With HSE06, we obtain for C10H6OS2 in P212121 a calculated Eg of 3.23 eV.